Compound & Functional & Remark & Valence band lineup (CuGaSe2 measured from GdGaO3) [eV] & Conduction band lineup (CuGaSe2 measured from GdGaO3) [eV] \\
\hline
copper gallium diselenide (110)/gadolinium orthogallate (001) stack & r2SCAN+rVV10 with HSE06 band edges & 4f levels left out & 2.80 & -1.66 \\